crystal & space group & case & theory & result \\
\hline
HfGe & Fm-3m & - & r2SCAN meta-GGA & energy above hull 6 meV/atom; cohesive energy 5.81 eV/atom; states at Fermi level 0.21 per eV per atom; unenhanced Sommerfeld coefficient 0.98 mJ/(mol K²); density 10.5 g/cm³; formation energy with spin-orbit coupling -0.690 eV/atom \\
In2IrO5 & C2/m & - & PET-MAD, harmonic, on a structure that the potential relaxed and DFT didn't & ratio of the lowest phonon gap's upper edge to its lower (1 if there is no gap) by a learned potential 1; zero-point energy by a learned potential 64.9 meV per atom; vibrational entropy at 298 K by a learned potential 159.2 J/(mol K) \\
Hf2VTe6 & C2/m & nanosheet, 2 monolayers & PBEsol+DMFT & electronic heat capacity coefficient γ 56.349 mJ/(mol K²) \\
B2 HfRu & - & - & r2SCAN meta-GGA & isochoric heat capacity (50 K) 13.0 J/(mol K); isochoric heat capacity (100 K) 32.8 J/(mol K); isochoric heat capacity (200 K) 44.6 J/(mol K); isochoric heat capacity (298 K) 47.4 J/(mol K); isochoric heat capacity (600 K) 49.2 J/(mol K); isochoric heat capacity (1000 K) 49.6 J/(mol K) \\
Hf6Co2Ir & Immm & - & r2SCAN meta-GGA & energy above hull 55 meV/atom; cohesive energy 6.48 eV/atom; states at Fermi level 0.76 per eV per atom; unenhanced Sommerfeld coefficient 16.02 mJ/(mol K²); density 13.91 g/cm³; formation energy with spin-orbit coupling -0.411 eV/atom \\
YNiSi & P63/mmc & - & PBEsol+DMFT & electronic heat capacity coefficient γ 8.742 mJ/(mol K²) \\
SrCrFeP2 & I-4m2 & - & r2SCAN meta-GGA & energy above hull 13 meV/atom; cohesive energy 4.14 eV/atom; states at Fermi level 0.48 per eV per atom; unenhanced Sommerfeld coefficient 5.70 mJ/(mol K²); density 4.58 g/cm³ \\
Ce5UN6 & C2/m & - & r2SCAN meta-GGA & energy above hull 0.0 meV/atom; cohesive energy 6.20 eV/atom; states at Fermi level 0.49 per eV per atom; unenhanced Sommerfeld coefficient 13.8 mJ/(mol K²); density 8.81 g/cm³; formation energy with spin-orbit coupling -1.709 eV/atom \\
CaHfRuO6 & P-31c & - & r2SCAN meta-GGA & energy above hull 115 meV/atom; cohesive energy 5.90 eV/atom; states at Fermi level 0.47 per eV per atom; unenhanced Sommerfeld coefficient 9.99 mJ/(mol K²); density 5.84 g/cm³; formation energy with spin-orbit coupling -2.365 eV/atom \\
Nb2CoAu & P4/mmm & - & r2SCAN meta-GGA & energy above hull 27 meV/atom; cohesive energy 5.38 eV/atom; states at Fermi level 0.77 per eV per atom; unenhanced Sommerfeld coefficient 7.24 mJ/(mol K²); density 11.59 g/cm³; formation energy with spin-orbit coupling -0.147 eV/atom \\
Y6Pd5Cu & Cmmm & - & r2SCAN meta-GGA & energy above hull 36 meV/atom; cohesive energy 4.87 eV/atom; states at Fermi level 0.60 per eV per atom; unenhanced Sommerfeld coefficient 16.9 mJ/(mol K²); density 7.33 g/cm³ \\
Ag2Cr3SbS8 & R-3m & - & r2SCAN meta-GGA & vibrational entropy (50 K) 36 J/(mol K); vibrational entropy (100 K) 116 J/(mol K); vibrational entropy (200 K) 272 J/(mol K); vibrational entropy (298 K) 391 J/(mol K); vibrational entropy (600 K) 620 J/(mol K); vibrational entropy (1000 K) 795 J/(mol K) \\